First-principles data

Crystal; Symmetry; Functional; Spacing of the two lowest conduction bands in the spin channel of the CBM [eV]; Hole eff. mass [m0]; mh* (DOS) [m0]; VB effective density of states at 300 K [per cm³]; Energy separation to the next valence band of the same spin [eV]
BaCaFeF7; P2/c; r2SCAN+U; 0.00; 16; 13; 1.1e+21; 0.00